Simulation summary

compound & symmetry & theory & result \\
\hline
MnO$_{7}$P$_{2}$ & #4 & r2SCAN+U & hole mass (along a) 6.5 m_e; hole mass (along b) 26 m_e \\
H$_{2}$O$_{3}$PRb & #14 & r2SCAN & hole mass (normal to the ab plane) 12 m_e; hole mass (along b) 21 m_e \\
FeKO$_{4}$Pd & #10 & r2SCAN+U & hole mass (along b) 0.83 m_e; hole mass (along a) 12 m_e \\
Ca2HfO4 & Pbam & r2SCAN & hole mass (along b) 2.0 m_e; hole mass (along c) 2.5 m_e; hole mass (along a) 5.2 m_e \\
HgK$_{2}$O$_{4}$Ti & #5 & r2SCAN & hole mass (at 11° from a) 1.0 m_e; hole mass (along b) 2.5 m_e; hole mass (at 11° from the normal to the ab plane) 7.7 m_e \\
C$_{2}$LuNaO$_{6}$ & #15 & r2SCAN & hole mass (along b) 5.2 m_e; hole mass (at 8° from a) 5.7 m_e; hole mass (at 8° from the normal to the ab plane) 41 m_e \\
C8H21Cl2NOPdS2 & P-1 & r2SCAN+rVV10 & hole mass (along a) 3.1 m_e; hole mass (normal to the ac plane) 29 m_e \\
EuMgNa$_{2}$Sb$_{2}$ & #26 & r2SCAN+rVV10 & hole mass (along c) 1.9 m_e; hole mass (along a) 3.0 m_e; hole mass (along b) 28 m_e \\